First-principles data

1T-TiSeS by r2SCAN+rVV10 → net magnetic moment 0.00 μB/formula unit
NiRhF8 [P-1] by r2SCAN+U → net magnetic moment 1.0 μB/formula unit
K4CdNp3O12 [Im-3m] by r2SCAN+U → net magnetic moment 0.00 μB/formula unit
Zn3SnSe5 [P63/mmc] by r2SCAN+rVV10 → net magnetic moment 0.00 μB/formula unit
PbBiO2Br [I4mm] by r2SCAN+rVV10 → net magnetic moment 0.00 μB/formula unit
InNbO3 [Fd-3m] by r²SCAN → net magnetic moment 0.00 μB/formula unit
La2IrB2 [Immm] by GGA-PBEsol → net magnetic moment 0.00 μB/formula unit
Co16PtSi15 [Fm-3m] by r²SCAN → net magnetic moment 13.00 μB/formula unit
Nb4NiGe [I422] by r²SCAN → net magnetic moment 0.00 μB/formula unit
PBr3 [Pnma] by r2SCAN+D4 → net magnetic moment 0.00 μB/formula unit
LiNi2GaO4 [Cmmm] by r2SCAN+U → net magnetic moment 0.00 μB/formula unit
FeCo2AlC [P4/mmm] by r2SCAN+SOC (remark: other calculations of this phase find no net moment) → net magnetic moment 3.93 μB/formula unit